Calculated properties

formula; space group; theory; conventional cell volume (24 atoms) [Å³]
monoclinic Ga3PAs2; Cc; PBEsol; 522.3